Calculated properties

Task: estimate the r²SCAN+rVV10 result for La6ZnSb15 in Imm2, orthorhombic.
Answer: density of states at the Fermi energy 0.27 per eV per atom

Task: estimate the r²SCAN+rVV10 result for AgSnSeS in P4mm, tetragonal.
Answer: density of states at the Fermi energy 0.30 per eV per atom

Task: estimate the r²SCAN+rVV10 result for Ho5PdSb2 in Pnma, orthorhombic.
Answer: density of states at the Fermi energy 0.55 per eV per atom

Task: estimate the DFT (r2SCAN) result for Co5Al3 in Cmmm, orthorhombic.
Answer: density of states at the Fermi energy 0.21 per eV per atom

Task: estimate the r²SCAN+rVV10 result for Ni3PdTe8 in C2/m.
Answer: density of states at the Fermi energy 0.51 per eV per atom

Task: estimate the DFT (r2SCAN) result for ScRh4In3 in I4/mmm.
Answer: density of states at the Fermi energy 0.38 per eV per atom

Task: estimate the DFT (r2SCAN) result for TbNiGa in Pnma, orthorhombic.
Answer: density of states at the Fermi energy 0.59 per eV per atom

Task: estimate the DFT (r2SCAN) result for ScCo in Pm-3m, cubic.
Answer: density of states at the Fermi energy 0.29 per eV per atom

Q: What does DFT (r2SCAN) give for PrNiB4 in I4/mmm?
A: The density of states at the Fermi energy is 0.31 per eV per atom.

Q: What does DFT (r2SCAN) give for Ca3Ag7Ge4 in Imm2?
A: The density of states at the Fermi energy is 0.27 per eV per atom.

Q: What does DFT (r2SCAN) give for YVMnSi2 in I-4m2, tetragonal?
A: The density of states at the Fermi energy is 0.50 per eV per atom.

Q: What does DFT (r2SCAN) give for Sc12Cr5C15 in P-62m, hexagonal?
A: The density of states at the Fermi energy is 0.26 per eV per atom.

Q: What does DFT (r2SCAN) give for Sc2CrPd9 in P4/mmm?
A: The density of states at the Fermi energy is 0.78 per eV per atom.

Q: What does r²SCAN+U+rVV10 give for Ag6MnBr12 in R-3, rhombohedral?
A: The density of states at the Fermi energy is 0.64 per eV per atom.

Task: estimate the DFT (r2SCAN) result for Zr2Co3Ge in P63/mmc, hexagonal.
Answer: density of states at the Fermi energy 0.75 per eV per atom

Q: What does DFT (r2SCAN) give for La5Pd2Ge in I4/mcm, tetragonal?
A: The density of states at the Fermi energy is 0.82 per eV per atom.

Task: estimate the DFT (r2SCAN) result for Ti2MnIr2ZnAl2 in P-4m2, tetragonal.
Answer: density of states at the Fermi energy 0.31 per eV per atom

Task: estimate the DFT (r2SCAN) result for YRh6Zn5 in Immm.
Answer: density of states at the Fermi energy 0.44 per eV per atom

Task: estimate the r²SCAN+U result for Sr4Ta3VO12 in Im-3m, cubic.
Answer: density of states at the Fermi energy 0.13 per eV per atom

Task: estimate the DFT (r2SCAN) result for Gd3Cu2Ge4 in C2/m, monoclinic.
Answer: density of states at the Fermi energy 0.29 per eV per atom

Task: estimate the DFT (r2SCAN) result for TiAu4In in Pmmm, orthorhombic.
Answer: density of states at the Fermi energy 0.45 per eV per atom

Q: What does DFT (r2SCAN) give for TiNi (nitinol) in Pnma, orthorhombic?
A: The density of states at the Fermi energy is 0.55 per eV per atom.

Task: estimate the DFT (r2SCAN) result for ScNbPd14 in P4/mmm, tetragonal.
Answer: density of states at the Fermi energy 0.94 per eV per atom

Task: estimate the DFT (r2SCAN) result for La3Si5 in P-62c, hexagonal.
Answer: density of states at the Fermi energy 0.35 per eV per atom

Q: What does DFT (r2SCAN) give for SrAg10In2 in Fmmm, orthorhombic?
A: The density of states at the Fermi energy is 0.29 per eV per atom.

Task: estimate the DFT (r2SCAN) result for Pd6CuAg2 in Fmmm, orthorhombic.
Answer: density of states at the Fermi energy 0.76 per eV per atom

Q: What does DFT (r2SCAN) give for Sc8CoZn3 in P63mc, hexagonal?
A: The density of states at the Fermi energy is 0.92 per eV per atom.

Q: What does DFT (r2SCAN) give for YPt4GaAl2 in R-3m, rhombohedral?
A: The density of states at the Fermi energy is 0.20 per eV per atom.

Q: What does DFT (r2SCAN) give for Y6GeAs3S2 in C2/m?
A: The density of states at the Fermi energy is 0.18 per eV per atom.

Task: estimate the DFT (r2SCAN) result for BaMg11Zn in C2/m.
Answer: density of states at the Fermi energy 0.37 per eV per atom

Task: estimate the DFT (r2SCAN) result for SrPd4AlSn2 in R-3m.
Answer: density of states at the Fermi energy 0.41 per eV per atom

Q: What does DFT (r2SCAN) give for La7Pt5In6Ge3 in P-6, hexagonal?
A: The density of states at the Fermi energy is 0.47 per eV per atom.